1. osmium thallium iodide OsTlI<sub>6</sub> (R-3m): HLE17 magnetic moment 0.00 μB per formula unit
2. (SCl<sub>3</sub>)(PCl<sub>6</sub>) (P3): r²SCAN+D4 magnetic moment 0.00 μB per formula unit
3. Mn-Fe-Al compound MnFeAl<sub>2</sub> (I4/mmm): r²SCAN magnetic moment 0.00 μB per formula unit
4. CaHgOBr<sub>2</sub> (P2<sub>1</sub>/c): r²SCAN+rVV10 magnetic moment 0.00 μB per formula unit